First-principles data

| crystal | space group | functional | remark | result |
|---|---|---|---|---|
| Mg2Hf2CuAgZn2 | P-4m2 | PET-OMat-S (machine-learned potential) | - | volume of the unit cell (Z = 1) 139.6 Å³ |
| Tl2Cd3Se4 | Ibam | r2SCAN+rVV10 | - | volume of the conventional unit cell 1020 Å³; number of atoms in the cell 36 |
| Cs2RbAgGe9 | P4 | r²SCAN | - | unit cell volume (Z = 1) 477.4 Å³ |
| ordoñezite (ZnSb2O6) | - | r2SCAN0 | - | conventional cell volume 198.5 Å³; number of atoms in the cell 18 |
| ZrW | P321 | r²SCAN | - | unit cell volume 1532 Å³; number of atoms in the cell 78 |
| BeVMn | Ama2 | MACE-MPA-0 (machine-learned potential) | - | unit cell volume (24 atoms) 257.9 Å³ |
| Sr3GeO | Imma | GGA-PBEsol | - | unit cell volume 504.0 Å³; number of atoms in the cell 20 |
| BaSrPtAg | F-43m | r²SCAN | - | unit cell volume 455.0 Å³; number of atoms in the cell 16; volume per atom 28.44 Å³ |
| Sn2As2Te5 | Cm | PET-OMat-S (machine-learned potential) | - | cell volume V 579.1 Å³; number of formula units Z 2 |
| K2VS3 | P-1 | r2SCAN+rVV10 | - | cell volume V 321.7 Å³; number of atoms in the cell 12 |
| TlCdCl3 | Pnma | r2SCAN+rVV10 | - | cell volume V (Z = 4) 514.4 Å³ |
| BaSn2Bi | Cmcm | r2SCAN+rVV10 | - | cell volume 523.5 Å³; number of formula units Z 4 |
| YbNi4In | F-43m | r²SCAN | - | unit cell volume (Z = 4) 335.5 Å³ |
| Ni5PdCu2 | I4/mmm | HSE12s | doubtful | unit cell volume (Z = 2) 205.6 Å³; volume per atom 12.85 Å³ |
| Al2SnCl8 | C2/c | r2SCAN+rVV10 | - | unit cell volume 1217 Å³; number of atoms in the cell 44 |
| La2PtTiS6 | Fm-3m | MACE-MPA-0 (machine-learned potential) | - | cell volume V 860.3 Å³; number of atoms in the cell 40 |
| Li2ZnSnSe2Te2 | C2 | r²SCAN | - | unit cell volume 442.1 Å³; number of atoms in the cell 16; volume per atom 27.63 Å³ |
| Na2ZnSiSe2S2 | C2 | optPBE-vdW | - | conventional cell volume 381.9 Å³; number of formula units Z 2; volume per atom 23.87 Å³ |
| GaInN2 | P-4m2 | PBE+D3(BJ) | - | unit cell volume 54.04 Å³; number of formula units Z 1 |
| TiTa2VO8 | P2/m | PET-OMat-S (machine-learned potential) | - | unit cell volume 140.4 Å³; number of atoms in the cell 12; volume per atom 11.70 Å³ |
| Pr2Rh3Si | R-3m | r²SCAN | - | cell volume V (hexagonal axes, 18 atoms) 330.3 Å³; volume per atom 18.35 Å³ |
| TiAl2Si | I4/mmm | r²SCAN | - | conventional cell volume 118.5 Å³; number of formula units Z 2 |
| V3MoC4 | I4/mmm | MACE-MPA-0 (machine-learned potential) | - | volume of the unit cell (Z = 4) 299.8 Å³; volume per atom 9.370 Å³ |
| TaSn3S4Se4 | Pm | r2SCAN+D3(BJ) | - | cell volume (12 atoms) 294.5 Å³ |